DFT results

compound, symmetry, theory, static dielectric constant ε0
BaAg2SiSeS3, "P1, No. 1", r²SCAN, 12